Computed values

GaAs (P4₂/mnm) by DFT (r2SCAN) → minimum optical phonon frequency ω_min at the Γ point (imaginary modes negative) 20.19 cm^-1, κl,avg (300 K) 22.24 W m-1 K-1, lattice thermal conductivity perpendicular to the c axis at 300 K 19.23 W m-1 K-1, lattice contribution to the c-axis thermal conductivity at 300 K 28.28 W m-1 K-1, mean κ_lat of the monoisotopic crystal at T = 300 K 22.65 W m-1 K-1; vs experimental value: GaAs (F-43m): thermal conductivity = 46 W/(m K) (typical value), thermal conductivity = 0.46 W/(cm K) (300 K); GaAs (zincblende, F-43m): thermal conductivity = 0.45 W/(cm K), or 45 W/(m K)
TiNbNi₂Zn₂ (P3̄m1) by GAM → minimum optical phonon frequency ω_min at the Γ point (imaginary modes negative) 76.31 cm^-1